DFT results

DFT (PBEsol) gives alpha-Zn3BPO7 a unit cell volume of 528.3 Å³ and a number of formula units Z of 4. DFT (r2SCAN) predicts that In6Au3Cs (space group R-3m) has a unit cell volume (hexagonal axes, Z = 3) of 866.7 Å³.